Simulation summary

When Na5PS [P4/mmm] is calculated with PBEsol, the theoretical smallest direct gap is 0.748 eV.
We ran HSE06+D3(BJ) on SbSe₂ [C2/m] (initialized in the C2/m phase) and found that its theoretical smallest direct gap is 1.318 eV.